First-principles data

Within DFT (PBE), magnesium ferrite (space group I41/amd) is found to have a unit cell volume of 307.4 Å³, a number of atoms in the cell of 28 and a volume per atom of 10.98 Å³.